When aluminum-site silicon (SiAl) in tialite (aluminum titanate) is calculated with HSE06 hybrid DFT (remark: further charges may be stable), the trap level E_t − E_v (+/0) is 3.96 eV and the trap depth E_c − E_t (+/0) is 0.79 eV.